BiFeIrO6 (P-31c) / r2SCAN+U / resistivity times mean free path along worst axis 180 ×10⁻¹⁶ Ω m² / spin polarisation of current -100 %
Sr2ScPd7P3 (I-4m2) / DFT-r2SCAN / resistivity times mean free path along worst axis 137 ×10⁻¹⁶ Ω m²
TaMn2Ga5 (I4/mmm) / DFT-r2SCAN / resistivity times mean free path along worst axis 21.7 ×10⁻¹⁶ Ω m² / spin polarisation of current 4 %
BaPd2Zn9 (I4_1/amd) / DFT-r2SCAN / resistivity times mean free path along worst axis 18.2 ×10⁻¹⁶ Ω m²
Zr2MoGa2 (P4/mbm) / DFT-r2SCAN / resistivity times mean free path along worst axis 17.2 ×10⁻¹⁶ Ω m²
PrNi9Si2 (I41/amd) / DFT-r2SCAN / resistivity times mean free path along worst axis 25.3 ×10⁻¹⁶ Ω m²
Ca5Rh2Sb (I4/mcm) / DFT-r2SCAN / resistivity times mean free path along worst axis 46.2 ×10⁻¹⁶ Ω m² / spin polarisation of current -8 %
Ru6Ga5Sb (Immm) / DFT-r2SCAN / resistivity times mean free path along worst axis 9.27 ×10⁻¹⁶ Ω m²
Ta5Mo4Ni (P4/mmm) / DFT-r2SCAN / resistivity times mean free path along worst axis 20.0 ×10⁻¹⁶ Ω m²
Ca3Mg4 (P6_3/m) / DFT-r2SCAN / resistivity times mean free path along worst axis 19.9 ×10⁻¹⁶ Ω m²
Pd2AgB (R3m) / DFT-r2SCAN / resistivity times mean free path along worst axis 15.6 ×10⁻¹⁶ Ω m²
GaAlBi (P-1) / DFT-r2SCAN / resistivity times mean free path along worst axis 19.7 ×10⁻¹⁶ Ω m²
ZrVCo (Amm2) / DFT-r2SCAN / resistivity times mean free path along worst axis 45.4 ×10⁻¹⁶ Ω m²
LaPdO3 (R-3c) / DFT-r2SCAN / resistivity times mean free path along worst axis 20.2 ×10⁻¹⁶ Ω m² / spin polarisation of current 25 %
Mg2ZrZn4 (Immm) / DFT-r2SCAN / resistivity times mean free path along worst axis 20.1 ×10⁻¹⁶ Ω m²
BaLaPt8B2 (P6/mmm) / DFT-r2SCAN / resistivity times mean free path along worst axis 38.5 ×10⁻¹⁶ Ω m²